crystal & space group & theory & remark & result \\
\hline
Rb2AgLuCl6 & Fm-3m, #225 & r2SCAN+rVV10 shifted to the HSE06 gap & - & refractive index at long wavelengths 1.72; electronic permittivity 2.97; refractive index at 589 nm 1.75; Abbe number 42; onset of direct absorption at 1 per μm 5.72 eV; theoretical onset above band gap 0.60 eV \\
K2Mg3Cl8 & C2/m, #12 & r2SCAN+rVV10 & - & rms displacement at 298 K (Cl, a) 0.143 Å; rms displacement at 298 K (Cl, b) 0.138 Å; rms displacement at 298 K (Cl, c) 0.138 Å \\
Na4NpO4 & C2/m, #12 & hybrid DFT (HSE06) & - & theoretical least direct gap 1.99 eV \\
a-As42Ge10Ga7Te41 & - & hybrid DFT (HSE06) & a learned potential made the glass & theoretical gap without tail states 1.485 eV \\